V3Ni on top of SiO2 | r²SCAN with HSE06 band edges (remark: a learned potential made the glass; doubtful) | hole barrier: 5.12 eV